Q: What does HSE06 give for CrV4O6 (space group P1)?
A: The cell volume is 110.2 Å³, the number of atoms in the cell is 11 and the volume per atom is 10.02 Å³.

Q: What does r2SCAN give for BaPt2B2C (space group I4/mmm)?
A: The unit-cell volume is 170.8 Å³ and the number of atoms in the cell is 12.

Q: What does r2SCAN give for W2Se3S (space group R3m)?
A: The cell volume (hexagonal axes) is 763.6 Å³ and the number of formula units Z is 6.

Q: What does PBEsol give for CaZn3Al (space group I4mm)?
A: The cell volume is 186.8 Å³ and the number of atoms in the cell is 10.

Task: estimate the r2SCAN result for URhGe2 (space group Immm).
Answer: conventional cell volume (Z = 8) 613.8 Å³

Q: What does r2SCAN give for Ba2AgSb (space group R3m)?
A: The unit cell volume (hexagonal axes) is 533.5 Å³ and the number of formula units Z is 3.

Task: estimate the r²SCAN+rVV10 result for Y2IrI2 (space group P-3m1).
Answer: cell volume 155.1 Å³ and number of formula units Z 1

Q: What does EAM (force field) give for TaNiAl2 (space group I-4m2) (remark: doubtful: it relaxed to a cell whose proportions differ from the given one's by over 8%)?
A: The cell volume is 121.4 Å³, the number of atoms in the cell is 8 and the volume per atom is 15.17 Å³.

Q: What does PET-OMat-S (machine-learned potential) give for Mg2Y4Ni2CuAg (space group Amm2)?
A: The unit cell volume (Z = 2) is 434.3 Å³.

Q: What does SevenNet-0 (machine-learned potential) give for BaPd2Bi2 (space group P4/mmm)?
A: The unit cell volume (Z = 1) is 144.1 Å³ and the volume per atom is 28.83 Å³.

Task: estimate the r²SCAN+U result for Fe8B12O29 (space group P-43m).
Answer: volume of the conventional unit cell 425.3 Å³ and number of atoms in the cell 49

Q: What does PBEsol+U give for TiSiO4 (space group I-4m2)?
A: The volume of the conventional unit cell (12 atoms) is 123.1 Å³.

Task: estimate the r2SCAN result for ScMgNiRh (space group F-43m).
Answer: unit cell volume 242.7 Å³ and number of formula units Z 4

Task: estimate the PBE result for AgNiAl3 (space group R3m).
Answer: volume of the unit cell (hexagonal axes, Z = 3) 230.8 Å³

Task: estimate the r2SCAN result for Sr2Mg3Al (space group R-3m).
Answer: volume of the conventional unit cell (hexagonal axes, Z = 3) 523.1 Å³

Q: What does r²SCAN+rVV10 give for Cs2InAsBr6 (space group Fm-3m)?
A: The cell volume V is 1399 Å³, the number of formula units Z is 4 and the volume per atom is 34.97 Å³.

Task: estimate the r²SCAN+rVV10 result for TlTaO3 (space group Pm-3m).
Answer: unit-cell volume 65.60 Å³, number of formula units Z 1 and volume per atom 13.12 Å³

Task: estimate the r2SCAN result for Mn2Au4Ni3 (space group C2/m).
Answer: cell volume V 261.4 Å³ and number of atoms in the cell 18

Task: estimate the r2SCAN result for LaAlS3 (space group R-3c).
Answer: unit cell volume (hexagonal axes) 613.8 Å³, number of atoms in the cell 30 and volume per atom 20.46 Å³

Q: What does r²SCAN+U give for Cs3CrF5 (space group P4/mmm)?
A: The unit cell volume (Z = 1) is 229.6 Å³ and the volume per atom is 25.51 Å³.

Q: What does SCAN+rVV10 give for Sc6Ga2C (space group Fm-3m)?
A: The unit cell volume (Z = 4) is 691.3 Å³.

Q: What does PBE give for cubic K2SnBr6 (space group Fm-3m)?
A: The cell volume (Z = 4) is 1277 Å³.

Q: What does PET-OMat-S (machine-learned potential) give for Ga3AlSbPAs2 (space group Pm)?
A: The unit cell volume is 195.2 Å³, the number of formula units Z is 1 and the volume per atom is 24.39 Å³.

Q: What does r²SCAN+rVV10 give for ZrAlSb (space group P4/nmm)?
A: The unit cell volume is 131.3 Å³ and the number of atoms in the cell is 6.

Q: What does optB86b-vdW give for rhombohedral S?
A: The conventional cell volume (hexagonal axes) is 409.7 Å³ and the number of atoms in the cell is 18.

Task: estimate the r2SCAN result for ZrRuSn (space group P4/nmm).
Answer: cell volume V 122.5 Å³ and number of atoms in the cell 6

Q: What does PET-OMat-S (machine-learned potential) give for CoPd2Si6 (space group P-3m1)?
A: The conventional cell volume is 135.2 Å³, the number of formula units Z is 1 and the volume per atom is 15.02 Å³.

Q: What does PBEsol give for SrPd2O6 (space group P-31m)?
A: The cell volume is 123.0 Å³, the number of formula units Z is 1 and the volume per atom is 13.66 Å³.

Task: estimate the BEEF-vdW result for Lu2NiGe6 (space group C2/m).
Answer: unit-cell volume 681.5 Å³ and number of formula units Z 4

Task: estimate the r2SCAN result for L12 NpGa3.
Answer: volume of the conventional unit cell (Z = 1) 75.93 Å³

Q: What does PBEsol give for rutile SnO2?
A: The volume of the unit cell is 73.13 Å³ and the number of formula units Z is 2.

Q: What does r2SCAN give for AgGaTe2 (space group P-4m2)?
A: The cell volume V (Z = 1) is 122.7 Å³ and the volume per atom is 30.67 Å³.